First-principles data

Calculations on V5Mn2Ru (P4/mmm) with DFT (r2SCAN) yield a density of 7.48 g/cm³, an energy above competing phases of 45 meV/atom, a cohesive energy of 4.73 eV/atom and a states at Fermi level of 0.38 per eV per atom. With DFT (r2SCAN), we obtain for CaCuAs$_{2}$ (Cmcm) a quadrupole coupling size (Cu) of 14.9 MHz and a highest NQR line (Cu) of 7.77 MHz. With DFT (r2SCAN), we obtain for HfMo$_{4}$ (C2/m) a states at the Fermi level per eV per atom of its element (Hf 5d) of 0.51 and a states at the Fermi level per eV per atom of its element (Mo 4d) of 0.43. Calculations on Rb$_{3}$Sc$_{2}$Cl$_{9}$ (R$\bar{3}$c) (at T = 300 K) with r²SCAN+rVV10 yield a frequency below which heat is carried (50%) of 33 cm-1 and a frequency below which heat is carried (90%) of 316 cm-1. With DFT (PBEsol), we obtain for a film with its surfaces parallel to the (100) planes of ScPd$_{7}$Ge$_{2}$ (ca. 8 Å thick, in the ordered crystal's own setting, outermost Pd sites occupied by Ni) a computed band gap of 0.00 eV. When GaSb (F-43m) is measured, the C44 is 43.24 GPa (single crystal, 293 K, ultrasonic). With rev-vdW-DF2, we obtain for zinc-blende GaSb (F-43m) an elastic constant C33 of 73.1 GPa, an elastic constant C44 of 36.8 GPa and an elastic constant C66 of 36.8 GPa. With DFT (r2SCAN), we obtain for YMgPd$_{2}$In$_{4}$ (Amm2) a computed band gap of 0.00 eV. Calculations on vanadium-site In in 1T-VSe$_{2}$ (sublattice concentration 1/9) with HSE06+D3(BJ) (remark: doubtful) yield a net spin moment of the cell of 3.508 μB and a largest spin moment on one atom of 2.197 μB. With r²SCAN+rVV10, we obtain for V$_{3}$Te$_{2}$Se (Cmcm) a density of 6.38 g/cm³, an energy above competing phases of 28 meV/atom and a cohesive energy of 4.50 eV/atom. With DFT (r2SCAN), we obtain for Y3Cu4P4O2 (I4/mmm) a reflectance (450 nm) of 47 %, a reflectance (550 nm) of 39 %, a reflectance (633 nm) of 35 % and a reflectance (650 nm) of 35 %. With r²SCAN+rVV10 with HSE06 band edges, we obtain for a native Te interstitial in Cu$_{3}$TaTe$_{4}$ (P$\bar{4}$3m) (remark: further charges may be stable) an emission width at 300 K (electron capture at charge +1) of 0.17 eV. Calculations on BaCu2GeS4 (P3121) with DFT (r2SCAN) (remark: without LO-TO splitting) yield a highest zone-center phonon frequency of 389 cm-1. With DFT (r2SCAN), we obtain for HfRh2Sn2 (Pmmn) a shear modulus of 42.3 GPa, a Young's modulus of 115 GPa, a Poisson ratio of 0.36, a density of 10.6 g/cm³, a hydrostatic bulk modulus of 142 GPa and a universal anisotropy index of 0.74. With DFT (r2SCAN), we obtain for LiBa$_{2}$Cu$_{3}$Sb$_{4}$ (P$\bar{4}$m2) a field gradient Vzz (Li) of -0.01 ×10²¹ V/m², a field gradient Vzz (Ba) of 4.51 ×10²¹ V/m², a field gradient's asymmetry (Ba) of 0.06, a quadrupole coupling size (Ba) of 25.7 MHz and a highest NQR line (Ba) of 12.9 MHz. Calculations on Y$_{2}$ScRhAl$_{3}$Si$_{2}$ (Amm2) with DFT (r2SCAN) yield a shear modulus of 80.2 GPa, a Young's modulus of 193 GPa, a Poisson ratio of 0.20, a density of 4.61 g/cm³, a hydrostatic bulk modulus of 108 GPa and a universal anisotropy index of 0.27. With r²SCAN+rVV10, we obtain for a hexagonal InN(10$\bar{1}$0)/tetragonal BiOBr(001) stack a work of separation of 0.33 J/m², a shortest distance across of 3.09 Å and an interface dipole of 0.39 eV.